First-principles data

Task: estimate the r²SCAN result for CuPt4Y (space group F-43m).
Answer: theoretical bandgap energy 0.00 eV